Calculated properties

Compound, Space group, System, Method, Remark, Formation energy with Fermi level in mid gap [eV]
orthorhombic BaCu6Ge2S8, No. 57, "sulfur monovacancy, 4d (0.42, 0.77, 0.25), growth limit minimizing the defect's ΔHf", r²SCAN with HSE06 band edges, further charges may be stable, 0.89
HgCd3Te4, I-42m, "Hg vacancy, in the growth that favours it most", r²SCAN+rVV10 with HSE06 band edges, -, 1.19
hexagonal CdS, No. 186, "chlorine substitutional on sulfur, Wyck. 2a, frac. coords. 0 0 0.13, most defect-favoring growth limit", r²SCAN+rVV10 with HSE06 band edges, -, -0.18
stillwellite-type BBaO5P, -, "oxygen self-interstitial, under the most favorable growth conditions for the defect", r²SCAN with HSE06 band edges, -, 1.06
NiAs-type BaO, No. 194, "strontium substitutional on barium, under the most favorable growth conditions for the defect", r²SCAN with HSE06 band edges, -, 0.16
rhombohedral AgBiS2, No. 166, "bismuth-on-silver antisite defect, under the most favorable growth conditions for the defect", r²SCAN with HSE06 band edges, further charges may be stable, 0.37
cubic O3Y2, No. 206, "phosphorus substitutional on yttrium, 24d (0.28, 0, 0.25), at the defect's most favourable chemical potentials", r²SCAN with HSE06 band edges, further charges may be stable, 1.81
YSc3Se6, P21/m, "Br on Se's site, site 2e at 0.45 0.25 0.11, in the growth that favours it most", r²SCAN with HSE06 band edges, -, -0.58
orthorhombic Mg2O4Si, No. 36, "hydrogen interstitial, under the most favorable growth conditions for the defect", r²SCAN with HSE06 band edges, -, 1.68
sphene (CaO5SiTi), No. 15, "lithium substitutional on calcium, under the most favorable growth conditions for the defect", r²SCAN with HSE06 band edges, -, 0.73
double perovskite La2MgO6Pt, -, "oxygen monovacancy, Wyckoff 4e, fractional coordinates (0.34, 0.21, 0.04), defect formation energy minimized over allowed chemical potentials", r²SCAN with HSE06 band edges, further charges may be stable, 1.75
delafossite CuO2Y, No. 166, "magnesium substitutional on copper, under the most favorable growth conditions for the defect", r²SCAN with HSE06 band edges, -, 2.88
tetragonal ordered Mg0.25Cd0.25Zn0.5Se, No. 121, "fluorine substitutional on selenium, under the most favorable growth conditions for the defect", r²SCAN+rVV10 with HSE06 band edges, -, 1.65
Sc3InS6, R3, "interstitial H, in the growth that favours it most", r²SCAN with HSE06 band edges, -, 0.97
monoclinic AsBePSi, No. 9, "niobium substitutional on silicon, under the most favorable growth conditions for the defect", r²SCAN with HSE06 band edges, -, 2.65
monoclinic BiSe2, No. 12, "antimony substitutional on selenium, most favourable growth environment for this defect, position 4i, (x, y, z) = (0.42, 0, 0.04)", r²SCAN+rVV10 with HSE06 band edges, further charges may be stable, 1.18
hexagonal BaGeO9Si3, No. 188, "potassium substitutional on barium, under the most favorable growth conditions for the defect", r²SCAN with HSE06 band edges, further charges may be stable, -0.02
monoclinic BiBrCdS2, No. 12, "iron substitutional on cadmium, Wyck. 2a, frac. coords. 0 0 0, most defect-favoring growth limit", r²SCAN with HSE06 band edges, -, 0.38
tetragonal Cu2MgO4, No. 88, "carbon substitutional on oxygen, at the chemical potentials of the host's decomposition phases", r²SCAN with HSE06 band edges, further charges may be stable, 7.40
orthorhombic ClCuHgS, No. 51, "chlorine monovacancy, Wyckoff 2e, fractional coordinates (0.25, 0, 0.06), defect formation energy minimized over allowed chemical potentials", r²SCAN+rVV10 with HSE06 band edges, -, 1.12
orthorhombic Cd2HgTe3, No. 36, "mercury monovacancy, under the most favorable growth conditions for the defect", r²SCAN+rVV10 with HSE06 band edges, -, 1.09
huntite-type Al3B4HoO12, -, "silicon substitutional on boron, Wyckoff 9e, fractional coordinates (0.44, 0, 0.5), defect formation energy minimized over allowed chemical potentials", r²SCAN with HSE06 band edges, further charges may be stable, 1.34
GaSe2, P1, "N on Se's site, site 1a at 0.5 0.89 0.24, in the growth that favours it most", r²SCAN+rVV10 with HSE06 band edges, further charges may be stable, 2.56
monoclinic In6S7, No. 11, "nitrogen substitutional on sulfur, Wyckoff 2e, fractional coordinates (0.56, 0.25, 0.59), defect formation energy minimized over allowed chemical potentials", r²SCAN with HSE06 band edges, further charges may be stable, 2.28